| Compound | Symmetry | Functional | Energy above the convex hull [meV atom⁻¹] | Atomization energy per atom [eV per atom] | Electronic DOS g(EF) [per eV per atom] | Bare Sommerfeld coefficient [mJ/(mol K²)] | Density [g/cm^3] | Heat of formation with spin-orbit effects included [eV per atom] |
|---|---|---|---|---|---|---|---|---|
| Ag4SbS5 | No. 87 | r²SCAN | 58 | 3.00 | 0.46 | 10.8 | 6.14 | -0.115 |